crystal, space group, functional, result
BaPbSn, P3m1, r2SCAN shifted to the HSE06 gap, calculated absorption threshold measured from the band-gap energy 0.04 eV; absorption threshold for vertical transitions at α = 10 μm⁻¹ 0.27 eV; absorption coefficient at 589 nm from direct transitions 55 per μm; ideal solar cell efficiency for a 0.5 μm thick absorber with direct absorption only 1.3 %
Ba2InSn7, P-4m2, DFT (r2SCAN), width of the hyperbolic region 0.06 eV; ⟨ε2^inter⟩ (800–2500 nm) 31